formula & space group & theory & remark & result \\
\hline
LaVGe3 & P63/mmc, #194 & DFT-r2SCAN & - & energy above hull 0.0 meV/atom; cohesive energy 4.69 eV/atom; states at Fermi level 0.12 per eV per atom; unenhanced Sommerfeld coefficient 1.45 mJ/(mol K²); density 6.86 g/cm³ \\
ErMgSn & I4/mmm, #139 & DFT-r2SCAN & 4f levels left out & energy above hull 0.0 meV/atom; states at Fermi level 0.31 per eV per atom; unenhanced Sommerfeld coefficient 2.19 mJ/(mol K²); density 6.90 g/cm³; formation energy with spin-orbit coupling -0.638 eV/atom \\